| Formula | Space group | Theory | net magnetization [μB/atom] |
|---|---|---|---|
| LiLaS₂ | R-3m, No. 166 | r2SCAN+rVV10 | 0.00 |
| CaIn7Sn | Cm | r²SCAN | 0.00 |
| Tl₂CdHfSe₄ | I-42m, No. 121 | r2SCAN+rVV10 | 0.00 |
| La4Ac2B2N7 | C2/m | r2SCAN+rVV10 | 0.00 |
| Li4CuFe3O8 | R-3m | r2SCAN+U | 1.06 |
| SrSbSe2Br | P212121 | r2SCAN+rVV10 | 0.00 |
| Y₃Ga₅ | Fdd2, No. 43 | GGA-PBE | 0.00 |
| KVTeO₆ | P2₁/m, No. 11 | r2SCAN+U | 0.00 |
| GaBrCl2 | C2/m | rev-vdW-DF2 | 0.00 |
| LiMgNi2O4 | Imma | GGA-PBE | 0.38 |
| BaMgS₄ | P4/nbm, No. 125 | r²SCAN | 0.00 |
| α-As2Te3 | C2/m | r2SCAN+rVV10 | 0.00 |
| Ca₂Au₂Pb | P4/mbm, No. 127 | GGA-PBE | 0.00 |
| RbOsO₃ | P6₃/mmc, No. 194 | r²SCAN | 0.00 |
| CoO₂H (cobalt(III) oxyhydroxide) | Pnnm, No. 58 | r2SCAN+U | 0.00 |
| BaThAsTe | R3m, No. 160 | r2SCAN+rVV10 | 0.00 |